{"formula": "AsBe₂K₂Sb", "sg": "P6̄m2", "xc": "PET-OMAD-S (machine-learned potential)", "unit cell volume [Å³]": 147.6, "number of formula units Z": 1, "volume per atom [Å³]": 24.60}
{"formula": "InTa₃", "sg": "P4/mmm", "xc": "vdW-DF3-opt1", "unit cell volume [Å³]": 74.13, "number of formula units Z": 1}